Simulation summary

MgNiSi in P4/nmm, #129
functional: r²SCAN
DOS at the Fermi level: 0.49 per eV per atom

CrCoH in Pmma, #51
functional: r²SCAN
DOS at the Fermi level: 0.30 per eV per atom

TaCuGe2 in P4/nmm, #129
functional: r²SCAN
DOS at the Fermi level: 0.24 per eV per atom

CaFe5P3 in Cmcm, #63
functional: r²SCAN
DOS at the Fermi level: 0.40 per eV per atom

HoRu2Ge2 in I4/mmm, #139
functional: r²SCAN
DOS at the Fermi level: 0.43 per eV per atom

Eu11Zn6Sb12 in C2/m
functional: r²SCAN+rVV10
DOS at the Fermi level: 0.17 per eV per atom

CaY3In4 in R-3m, #166
functional: r²SCAN
DOS at the Fermi level: 0.50 per eV per atom

Pd2Ag2Zn in I4/mmm
functional: r²SCAN
DOS at the Fermi level: 0.24 per eV per atom